DFT results

compound  space group  theory  remark  result
Rh$_2$AuIn  P4/mmm  r²SCAN  -  total magnetic moment per formula unit 0.69 μ_B
Nd4Sb3  I-43d  r2SCAN+rVV10  4f moments left out  total magnetic moment per formula unit 0.00 μB
ScRuFe$_2$O$_6$  R3  GGA-PBE  doubtful; another spin order may be lower  total spin moment 1.0 μB per formula unit
CoAlO$_3$  R32  r2SCAN+U  -  total magnetic moment per formula unit 0.00 μB
BiCrO3  Pnma  r2SCAN+U  -  total spin moment 0.00 μB/formula unit
Ho$_6$OsAu$_2$  P$\bar{6}$2m  r²SCAN  4f moments left out  magnetic moment 0.00 μB per formula unit
MgMnNi4Au2N2  I4/mmm  vdW-DF-cx  not the ground state  total spin moment 3.50 μB per formula unit
Ta3Fe3S8  R-3m  GGA-PBEsol  another spin order may be lower  net magnetic moment 8.02 μB/formula unit
Fe$_3$Co$_2$  I4/mmm  MN15-L  -  magnetic moment 12.21 μB/formula unit
Y2MnGa10  I4/mmm  r²SCAN  -  magnetic moment per formula unit 2.41 μB
CsMn$_2$CuAs$_2$  P4/nmm  r2SCAN+rVV10  -  net magnetic moment 0.00 μB per formula unit
VCo3  P63/mmc  optB88-vdW  -  net magnetic moment 0.00 μB per formula unit
CoTiO$_3$  R3c  r2SCAN+U  -  magnetic moment 0.00 μB per formula unit
Hf$_5$Ta$_3$N$_{12}$  R$\bar{3}$  r²SCAN  -  total spin moment 0.00 μB/formula unit
SrPdMnSi$_2$  F222  r²SCAN  another spin order may be lower  magnetic moment 3.54 μB per formula unit
Ni2SiO4  Pnma  r2SCAN+U  -  total magnetic moment per formula unit 0.00 μ_B
Er$_2$FeSi$_2$  C2/m  r²SCAN  4f moments left out  total magnetic moment per formula unit 0.00 μ_B
TiVO$_3$  R3c  PBEsol+U  -  magnetic moment 0.00 μB per formula unit
Ni$_2$Co$_3$Ru$_5$  Amm2  GGA-PBEsol  another spin order may be lower  total spin moment per formula unit 2.76 μB
SmBiAl2Mo2O12  Pc  r2SCAN+U  4f moments left out  net magnetic moment 0.00 μB per formula unit
InI  Cmcm  r²SCAN  -  total spin moment 0.00 μB/formula unit
W$_9$Al$_2$Si  P$\bar{3}$c1  r²SCAN  -  magnetic moment 0.00 μB per formula unit
Cu$_3$Mn(PO$_4$)$_4$  Pm  r2SCAN+U  -  total magnetic moment 4.00 μB per formula unit
NaAgBeSiS4  I-4  PBE0  -  total magnetic moment per formula unit 0.00 μ_B
In$_2$CrO$_5$  Pnma  r2SCAN+U  -  magnetic moment 2.0 μB/formula unit
VSe$_2$  Pa$\bar{3}$  r2SCAN+rVV10  -  net magnetic moment 3.0 μB/formula unit
BeSnAsP  Cc  r²SCAN  -  magnetic moment 0.00 μB/formula unit
TbRhGe  Pnma  r²SCAN  4f moments left out  magnetic moment 0.00 μB/formula unit
cubic perovskite BaFeO$_3$  -  RPBE  -  magnetic moment 3.73 μB/formula unit
CaSbO$_2$I  Cmcm  r2SCANh  -  net magnetic moment 0.00 μB/formula unit
CdSi$_4$P$_4$Cl$_2$  P$\bar{3}$m1  r2SCAN+rVV10  -  magnetic moment per formula unit 0.00 μB
TlOH  P2$_1$  r2SCAN+rVV10  -  net magnetic moment 0.00 μB per formula unit